First-principles data

AlCrMoO6 (P42nm)
functional: r²SCAN+U shifted to the HSE06 gap
n$_{⊥c}$ (λ = 589 nm): 2.70
refractive index for 589 nm light polarised parallel to the c-axis: 2.72

Cu2Sb (P4/nmm)
functional: PBEsol
D(E) averaged from about 0.2 eV below to about 0.2 eV above E$_F$: 0.289 states/eV per atom
Drude plasma energy ħω_p averaged over directions: 6.569 eV
basal-plane Drude plasma energy ħω_p: 6.848 eV
Drude plasma energy ħω_p along the c axis: 5.974 eV
direction-averaged ρλ: 11.11 10⁻¹⁶ Ω m²
basal-plane resistivity scaling figure of merit (ρ$_{0λ}$): 10.63 10⁻¹⁶ Ω m²